Hf$_3$SnN (Cmcm)
functional: HSE06, intrinsic part, bands filled at 300 K
spin Hall conductivity (HSE06): -843 ħ/e S/cm
σ$_{SH}$ (HSE06, spin ∥ spin current): 233 ħ/e S/cm